Compound; Symmetry; Theory; Result
tetragonal YAgF4; I41/amd; HSE06; "computed least direct gap 4.67 eV; computed band gap with spin-orbit coupling 4.58 eV"
tetragonal ordered Mg0.2Cd0.8Te; I-4; HSE06; computed least direct gap 1.93 eV
hexagonal KLiBeF4; P63; HSE06; "computed least direct gap 9.29 eV; computed band gap with spin-orbit coupling 9.20 eV"
tetragonal FrGdTe4; P4/nbm; HSE06; computed least direct gap 0.90 eV
monoclinic Ba2MnTaO6; C2/c; HSE06; "computed least direct gap 2.67 eV; computed band gap with spin-orbit coupling 2.67 eV"
triclinic C9H8N2O7S; P-1; HSE06; "computed least direct gap 2.85 eV; computed band gap with spin-orbit coupling 2.82 eV"
orthorhombic RbK2GaSb2; Ibam; r²SCAN+rVV10; "computed least direct gap 0.89 eV; computed band gap with spin-orbit coupling 0.79 eV"
Rb2Se2O7; C2/c; HSE06; "computed least direct gap 5.42 eV; computed band gap with spin-orbit coupling 5.37 eV"
triclinic ScPSe2S2; P-1; HSE06; "computed least direct gap 2.05 eV; computed band gap with spin-orbit coupling 1.96 eV"
monoclinic Cd2MoO4(SeO3); P21; HSE06; "computed least direct gap 5.11 eV; density 4.68 g/cm³; energy above competing phases -9 meV/atom"
triclinic HgC12N6H8Br2; P-1; HSE06; "computed least direct gap 2.55 eV; computed band gap with spin-orbit coupling 2.51 eV; computed least direct gap with spin-orbit coupling 2.53 eV"
monoclinic Cs2SiS3; C2/m; HSE06; "computed least direct gap 4.11 eV; computed band gap with spin-orbit coupling 4.07 eV"
triclinic C17H13Cl2NO4; P-1; HSE06; "computed least direct gap 3.46 eV; computed band gap with spin-orbit coupling 3.41 eV"
triclinic C18H15N3O4; P-1; HSE06; "computed least direct gap 3.42 eV; computed band gap with spin-orbit coupling 3.42 eV"
cubic Rb2LiScBr6; Fm-3m; HSE06; "computed least direct gap 4.34 eV; computed band gap with spin-orbit coupling 4.24 eV; computed least direct gap with spin-orbit coupling 4.24 eV"
tetragonal ordered ZnSe0.5S0.5; P-4m2; HSE06+D3; "computed least direct gap 2.85 eV; computed band gap with spin-orbit coupling 2.75 eV; density 4.86 g/cm³; energy above competing phases 10 meV/atom"
trigonal ZnN2F2; P-3m1; r²SCAN+rVV10; computed least direct gap 5.51 eV
monoclinic Rb2BaNb2O7; C2/m; HSE06; computed least direct gap 3.53 eV
C14H14CuN8O12; P-1; HSE06; computed least direct gap 3.43 eV
trigonal TlMnPuBr6; P-31c; r²SCAN+U; "computed least direct gap 1.97 eV; computed band gap with spin-orbit coupling 1.82 eV"
tetragonal LaYV2O8; I-4m2; HSE06; "computed least direct gap 4.54 eV; computed band gap with spin-orbit coupling 4.54 eV"
trigonal BaMgBiH; P3m1; r²SCAN+rVV10; "computed least direct gap 2.14 eV; computed band gap with spin-orbit coupling 1.40 eV"
VN; I41md; r2SCAN; computed least direct gap 0.19 eV
tetragonal Sr2Ca2As2O; I4/mmm; r2SCAN; computed least direct gap 1.49 eV
monoclinic TlH2Cl3; C2/c; r2SCAN; "computed least direct gap 5.09 eV; computed band gap with spin-orbit coupling 4.47 eV"
orthorhombic AgSbSe; Pnma; HSE06; "computed least direct gap 0.62 eV; computed band gap with spin-orbit coupling 0.46 eV"
Mg3(AsO4)2; R-3m; HSE06; "computed least direct gap 4.92 eV; computed band gap with spin-orbit coupling 4.89 eV"
monoclinic AgPaSiO5; C2/c; HSE06; "computed least direct gap 4.57 eV; computed band gap with spin-orbit coupling 4.35 eV; computed least direct gap with spin-orbit coupling 4.41 eV"
rhombohedral LiLaSe2; R-3m; HSE06; "computed least direct gap 3.24 eV; computed band gap with spin-orbit coupling 2.36 eV; density 4.88 g/cm³; energy above competing phases 34 meV/atom"
monoclinic SrP3; C2/m; HSE06; "computed least direct gap 0.96 eV; computed band gap with spin-orbit coupling 0.96 eV"
Cs3Rb3MgCl8; R-3m; HSE06; "computed least direct gap 5.71 eV; computed band gap with spin-orbit coupling 5.64 eV"
In2AlAsP2; P1; r²SCAN+rVV10; computed least direct gap 1.55 eV